Computed values

According to DFT-r2SCAN, CrCoIrPdPtZn3 (P4/nmm, tetragonal) has a volume of the conventional unit cell of 217.0 Å³, a number of atoms in the cell of 16 and a volume per atom of 13.56 Å³.